Simulation summary

* AlB3PSb2As (Pm): DFT-PBEsol volume of the conventional unit cell 139.7 Å³, number of formula units Z 1, volume per atom 17.46 Å³
* rhombohedral calcium mercury oxide CaHg$_{2}$O$_{2}$ (R$\bar{3}$m): DFT-r2SCAN volume of the conventional unit cell (hexagonal axes) 293.9 Å³, number of atoms in the cell 15